At the r2SCAN+U+rVV10 shifted to the HSE06 gap level, Na4FeCl6F (F-43m) shows a long-wavelength refractive index of 1.59, a high-frequency dielectric constant of 2.52, a refractive index at 589 nm of 1.64, an Abbe no. of 13, an E_onset (direct absorption, α = 1/μm) of 3.28 eV and a computed onset energy in excess of the band gap Eg of 0.05 eV.